DFT results

Calculations on rutile chromium(IV) oxide (space group P4₂/mnm, no. 136) with r2SCAN+U yield an average interband ε₂ between 800 and 2500 nm of 13. Calculations on Mo₄W (space group C2/m, no. 12) with r²SCAN yield an average interband ε₂ between 800 and 2500 nm of 20. Calculations on Mg6Ir11B6 (space group Pmmm) with r²SCAN yield an average interband ε₂ between 800 and 2500 nm of 23. With r²SCAN, we obtain for Co₉VTa₂ (space group P4/mmm, no. 123) an average interband ε₂ between 800 and 2500 nm of 31. With r²SCAN, we obtain for Fe₂Mn₂VTaGe₂ (space group P4̄m2, no. 115) an average interband ε₂ between 800 and 2500 nm of 36. Calculations on Nb2InC (space group R-3m) with r²SCAN yield an average interband ε₂ between 800 and 2500 nm of 32. With r²SCAN, we obtain for SnTaRu₂ (space group I4/mmm, no. 139) an average interband ε₂ between 800 and 2500 nm of 6.1. Calculations on GaRu₅Mg₂P₂ (space group P4/mbm, no. 127) with r²SCAN yield an average interband ε₂ between 800 and 2500 nm of 21. Calculations on SnZrLa (space group I4/mmm, no. 139) with r²SCAN yield an average interband ε₂ between 800 and 2500 nm of 21. Calculations on Ru₃Sc₃SiP₂ (space group P6̄2m, no. 189) with r²SCAN yield an average interband ε₂ between 800 and 2500 nm of 8.5. Calculations on Sn₂TiHf₃C₂ (space group P3m1, no. 156) with r²SCAN yield an average interband ε₂ between 800 and 2500 nm of 23. With r²SCAN, we obtain for Mg2Au6Sn (space group C2/m) an average interband ε₂ between 800 and 2500 nm of 57. Calculations on Cr₃MoV₂ (space group Cmmm, no. 65) with r²SCAN yield an average interband ε₂ between 800 and 2500 nm of 21. Calculations on AuLa₄Br₅ (space group C2/m, no. 12) with r2SCAN+rVV10 yield an average interband ε₂ between 800 and 2500 nm of 8.3. With r²SCAN, we obtain for La₅Si₃O (space group P6₃/mcm, no. 193) an average interband ε₂ between 800 and 2500 nm of 20. With r²SCAN, we obtain for NbTiCP (space group P3̄m1, no. 164) an average interband ε₂ between 800 and 2500 nm of 41. With r²SCAN, we obtain for CoRhPt (space group I4mm) an average interband ε₂ between 800 and 2500 nm of 64. With r²SCAN, we obtain for RhMn₃ (space group I4/mmm, no. 139) an average interband ε₂ between 800 and 2500 nm of 35. Calculations on Ba4Zn6F19 (space group I23) with r²SCAN yield an average interband ε₂ between 800 and 2500 nm of 0.40. Calculations on Bi₄AgLa₂ (space group P4̄m2, no. 115) with r2SCAN+rVV10 yield an average interband ε₂ between 800 and 2500 nm of 23. Calculations on InZn₂Pt₄Hf (space group P4/mmm, no. 123) with r²SCAN yield an average interband ε₂ between 800 and 2500 nm of 22. With r²SCAN, we obtain for ZnPt₃Y₂ (space group P6₃/mmc, no. 194) an average interband ε₂ between 800 and 2500 nm of 29. Calculations on Pd₇CaGe₂ (space group I4/mmm, no. 139) with r²SCAN yield an average interband ε₂ between 800 and 2500 nm of 38. Calculations on Pt₅Mo (space group Cmmm, no. 65) with r²SCAN yield an average interband ε₂ between 800 and 2500 nm of 68. With r²SCAN, we obtain for Y₄GeTeS₂ (space group P2/m, no. 10) an average interband ε₂ between 800 and 2500 nm of 7.9. Calculations on Nb3AsS3 (space group P63/m) with r²SCAN yield an average interband ε₂ between 800 and 2500 nm of 18. With r²SCAN, we obtain for PtScSi (space group Pnma, no. 62) an average interband ε₂ between 800 and 2500 nm of 25. Calculations on Cu₄Rh₂Sr (space group I4/mmm, no. 139) with r²SCAN yield an average interband ε₂ between 800 and 2500 nm of 36. Calculations on AlB2-type titanium diboride (space group P6/mmm, no. 191) with r²SCAN yield an average interband ε₂ between 800 and 2500 nm of 39. With r²SCAN, we obtain for HgAu₄P₁₀ (space group R3m, no. 160) an average interband ε₂ between 800 and 2500 nm of 8.2. With r²SCAN, we obtain for InZn₂Zr₂ (space group P4/mbm, no. 127) an average interband ε₂ between 800 and 2500 nm of 35. With r²SCAN, we obtain for Al₇Pd₂Y₂La (space group R3̄m, no. 166) an average interband ε₂ between 800 and 2500 nm of 31.